Computed values

Mg2FeTaO6 [#146] / r2SCAN+U / computed electronic band gap Eg in the nonpolar reference state 2.82 eV
Mg2ScTaO6 [#146] / DFT (r2SCAN) / computed electronic band gap Eg in the nonpolar reference state 4.60 eV